Calculated properties

[r2SCAN] intermetallic Rh₃IrZn₄ [P4/mmm]: CIE 1976 lightness = 72, CIELAB a* (+ red, − green) = 0.00, b* coordinate in CIELAB colour space = -6, chroma (C*_ab) = 6
[r2SCAN] intermetallic Hf₂NiZn₃ [Pmm2]: CIE 1976 lightness = 75, CIELAB a* (+ red, − green) = 2, b* coordinate in CIELAB colour space = 2, chroma (C*_ab) = 3
[r2SCAN] intermetallic La₆CoRh₂Pt [R3]: CIE 1976 lightness = 77, CIELAB a* (+ red, − green) = -1, b* coordinate in CIELAB colour space = 1, chroma (C*_ab) = 2
[r2SCAN] Sc5Ir6Al [Immm]: CIE 1976 lightness = 78, CIELAB a* (+ red, − green) = 1, b* coordinate in CIELAB colour space = 19, chroma (C*_ab) = 19